| compound | symmetry | method | result |
|---|---|---|---|
| tetragonal Sn₂Ag₂Ba | I4/mmm, no. 139 | PBEsol+D3(BJ) | volume of the conventional unit cell (10 atoms) 248.4 Å³; volume per atom 24.84 Å³ |
| L12 Pt3Zn | Pm-3m | DFT-r2SCAN | unit cell volume 59.08 Å³; number of atoms in the cell 4; volume per atom 14.77 Å³ |
| monoclinic Zn₄S₃Se | Pm, no. 6 | PET-OMat-S (machine-learned potential) | conventional cell volume 168.4 Å³; number of formula units Z 1 |
| MgZnPtO4 | Imma | AM05 | cell volume 308.5 Å³; number of formula units Z 4 |
| rhombohedral Hf₂Sc₂CsN₅ | R3̄m, no. 166 | DFT-r2SCAN | unit cell volume (hexagonal axes, 30 atoms) 410.1 Å³ |
| trigonal ZnSr₂BaSi₂O₈ | P3̄m1, no. 164 | MACE-MPA-0 (machine-learned potential) | cell volume V (14 atoms) 191.6 Å³ |
| NbRu2Al | Fm-3m | MACE-MPA-0 (machine-learned potential) | volume of the unit cell 237.8 Å³; number of formula units Z 4 |
| monoclinic Co₇PbF₁₆ | C2, no. 5 | r2SCAN+U | unit cell volume 592.8 Å³; number of formula units Z 2 |
| cubic Al₂CuRh | Fm3̄m, no. 225 | DFT-PBEsol | volume of the unit cell (16 atoms) 209.1 Å³; volume per atom 13.07 Å³ |
| tetragonal IrSr₂O₄ | P4/mmm, no. 123 | DFT-PBEsol | volume of the unit cell (7 atoms) 112.1 Å³ |
| SrNiPdSi | P-6m2 | SevenNet-0 (machine-learned potential) | conventional cell volume 160.7 Å³; number of atoms in the cell 8 |
| orthorhombic ordered In₀.₅Al₃.₅NP₃ | Pmm2, no. 25 | DFT-PBEsol | conventional cell volume (16 atoms) 287.7 Å³ |
| triclinic LuO₂ | P1̄, no. 2 | optB88-vdW | conventional cell volume 113.7 Å³; number of atoms in the cell 9 |
| trigonal ordered In₀.₅Ga₀.₅Sb | P3m1, no. 156 | PBE+D3(BJ) | unit cell volume 129.6 Å³; number of atoms in the cell 4; volume per atom 32.40 Å³ |
| monoclinic TiGe₂O₆ | C2, no. 5 | DFT-PBE | cell volume V 289.8 Å³; number of formula units Z 2 |
| orthorhombic Au₃La₄Ge | Pmm2, no. 25 | DFT-HSE06 | unit cell volume 223.6 Å³; number of atoms in the cell 8 |
| hexagonal GaGeN₂ | P6₃/mmc, no. 194 | PET-OMat-S (machine-learned potential) | volume of the conventional unit cell (8 atoms) 98.58 Å³ |
| cubic Ge₆SiO₈ | F4̄3m, no. 216 | WC | cell volume V (Z = 4) 949.2 Å³ |
| TiWCO | R3m | PET-MAD-S 1.6 (machine-learned potential) | volume of the conventional unit cell (hexagonal axes, 12 atoms) 128.2 Å³ |
| cubic MnNaCs₂F₆ | Fm3̄m, no. 225 | DFT-PBE | cell volume V 696.2 Å³; number of formula units Z 4 |
| orthorhombic Al₃B₄P₅As₂ | Imm2, no. 44 | DFT-r2SCAN | unit cell volume (28 atoms) 440.6 Å³ |
| cubic Cu₇VP₄ | P4̄3m, no. 215 | DFT-r2SCAN | volume of the unit cell 163.3 Å³; number of atoms in the cell 12; volume per atom 13.61 Å³ |
| tetragonal OsKCs₂O₆ | P4̄2₁m, no. 113 | DFT-r2SCAN | conventional cell volume 373.6 Å³; number of atoms in the cell 20 |
| orthorhombic NiPdPtFe | Pmmm, no. 47 | vdW-DF-cx | cell volume 52.76 Å³; number of formula units Z 1 |
| Sr2Ni4BiSb3 | P-4m2 | DFT-r2SCAN | unit cell volume (Z = 1) 211.6 Å³ |
| tetragonal Ga₅P₄As | I4̄m2, no. 119 | DFT-r2SCAN | unit cell volume 414.2 Å³; number of formula units Z 2; volume per atom 20.71 Å³ |
| triclinic C₁₁H₁₀N₂ | P1̄, no. 2 | r2SCAN+rVV10 | volume of the unit cell 425.0 Å³; number of formula units Z 2 |
| BiMoF6 | Fm-3m | DFT-r2SCAN | unit cell volume 640.3 Å³; number of atoms in the cell 32 |
| trigonal ordered ZnTe₀.₈Se₀.₂ | P3m1, no. 156 | r2SCAN+rVV10 | unit cell volume 539.6 Å³; number of atoms in the cell 20; volume per atom 26.98 Å³ |
| tetragonal ordered Sr₀.₅Ca₀.₅ZrO₃ | I4̄2m, no. 121 | DFT-PBE | conventional cell volume 274.3 Å³; number of atoms in the cell 20 |
| tetragonal KSiF₅ | P4₂nm, no. 102 | DFT-PBE | conventional cell volume 354.6 Å³; number of atoms in the cell 14 |
| orthorhombic ZnRu₂YLa | Imm2, no. 44 | DFT-r2SCAN | volume of the unit cell 206.4 Å³; number of formula units Z 2; volume per atom 20.64 Å³ |